* FeLaBN [P4/nmm]: DFT-r2SCAN magnetic moment per atom 0.0 μ_B/atom
* zinc telluride (ZnTe), substitutional rhodium impurity at the zinc site, 1 in 16: DFT-r2SCAN cell parameter a 6.111 Å, average nearest-neighbor distance at the 4-coordinate dopant site 2.642 Å, ΔV/V (per-atom volumes) -0.091 %
* AgMg₇ [Fm-3m]: DFT-r2SCAN volume-specific absorption cross-section σ_abs/V of a small sphere in H₂O (400–700 nm) 5.5 μm²/μm³, volume-specific absorption cross-section σ_abs/V of a small sphere in H₂O (700–1350 nm) 1.1 μm²/μm³
* Ru₄Ta₃Ti [Pmmm]: DFT-r2SCAN DOS(EF) 0.86 per eV per atom
* LuLiS₂ [R-3m]: SCAN directionally averaged hole effective mass (harmonic mean) 0.899 m0
* TiGeTe [P4/nmm]: r2SCAN+rVV10 R(450 nm) 46 %, R(550 nm) 45 %, R(633 nm) 46 %, R(650 nm) 47 %
* Co₁₀WCr [Cm]: DFT-PBEsol (remark: doubtful) density of electronic states g(E) within roughly 0.4 eV on either side of the Fermi level 1.199 states/eV per atom, spin polarization near the Fermi level -13.54 %, maximum local spin moment 1.433 μB
* MgCaSrPSb [Cmc2₁]: DFT (LDA) electron band mass 0.29 m0